Simulation summary

Formula, Symmetry, Method, Fermi-level DOS including spin-orbit effects [per eV per atom]
Sr2SnGeSe5, Cmc21, r²SCAN+rVV10, 0.17